Q: What does HSE06 give for MnScGe (P6̄2m)?
A: The volume of the unit cell is 163.5 Å³ and the number of formula units Z is 3.

Task: estimate the SOGGA result for CdSc₂ (Cmcm).
Answer: volume of the unit cell (Z = 4) 262.2 Å³ and volume per atom 21.85 Å³

Q: What does PET-OMAD-S (machine-learned potential) give for CdMgS₂ (P3m1)?
A: The volume of the unit cell is 94.55 Å³ and the number of formula units Z is 1.

Q: What does r²SCAN give for Hf5Te4 (I4/m)?
A: The volume of the unit cell is 436.0 Å³ and the number of atoms in the cell is 18.

Task: estimate the r²SCAN0 result for Pd(IO3)2 (Pbca).
Answer: volume of the unit cell 539.3 Å³, number of atoms in the cell 36 and volume per atom 14.98 Å³

Task: estimate the r²SCAN result for Zn₅Cd₃S₅Se₃ (P3m1).
Answer: volume of the unit cell (16 atoms) 366.1 Å³

Task: estimate the MS2 result for RuAl (P213).
Answer: volume of the unit cell 109.9 Å³ and number of atoms in the cell 8

Q: What does r²SCAN give for HfPdAgAl (P-42m)?
A: The volume of the unit cell is 270.9 Å³ and the number of atoms in the cell is 16.

Task: estimate the BEEF-vdW result for Th₂S₃ (Pnma).
Answer: volume of the unit cell 472.8 Å³ and number of formula units Z 4

Task: estimate the r²SCAN+rVV10 result for C₁₀H₁₃ClN₂O₃S (P2₁).
Answer: volume of the unit cell (60 atoms) 595.2 Å³

Q: What does r²SCAN give for Ge₃MoN₄ (R3̄m)?
A: The volume of the unit cell (hexagonal axes) is 295.9 Å³ and the number of formula units Z is 3.

Q: What does r²SCAN+rVV10 give for ZrCs₂Br₅Cl (I4mm)?
A: The volume of the unit cell is 616.1 Å³ and the number of atoms in the cell is 18.

Q: What does PBEsol give for Al₂InP₃ (C2/m)?
A: The volume of the unit cell is 536.6 Å³, the number of formula units Z is 4 and the volume per atom is 22.36 Å³.

Task: estimate the r²SCAN result for Sc₃Y₂S₇ (C2/m).
Answer: volume of the unit cell (24 atoms) 490.6 Å³

Q: What does r²SCAN+D4 give for dimorphite (As4S3) (Pnma)?
A: The volume of the unit cell (28 atoms) is 741.4 Å³ and the volume per atom is 26.48 Å³.

Task: estimate the PBEsol result for 3C-SiC (F4̄3m).
Answer: volume of the unit cell (8 atoms) 82.70 Å³